DFT-r2SCAN gives Ce<sub>2</sub>Mo<sub>2</sub>C<sub>3</sub> in C2/m a volume of the conventional unit cell (Z = 2) of 212.5 Å³.